DFT results

DFT (r2SCAN) run on Sc3Ni2CuGa3 [P-62m], no spin finished: bulk elastic modulus = 116 GPa
DFT (PBE) run on tetragonal Sc2Rh [I4/mmm] finished: heat of formation = -0.62 eV/atom
DFT (r2SCAN) run on tetragonal LaFe4P2 [P42/mnm] finished: theoretical density = 6.73 g/cm³, energy above the convex hull of competing phases = 109 meV atom⁻¹, cohesive energy of the solid = 4.76 eV/atom, electronic DOS g(EF) = 0.49 per eV per atom
PBEsol+DMFT at 600 K with a fixed double counting, paramagnetic run on cubic MgCo2Sn [Fm-3m], double counting: fixed, kelvin: 600 finished: computed paramagnetic-phase band gap from dynamical mean-field theory = 0.0 eV, mass renormalisation factor within DMFT = 1.7, DMFT-calculated electronic heat capacity coefficient per f.u. = 10.9 mJ/(mol K²), largest dynamically screened local magnetic moment along a single axis in the paramagnetic phase (DMFT) = 0.3 Bohr magnetons, largest equal-time local moment ⟨m_z²⟩^(1/2) from dynamical mean-field theory (DMFT) = 1.37 Bohr magnetons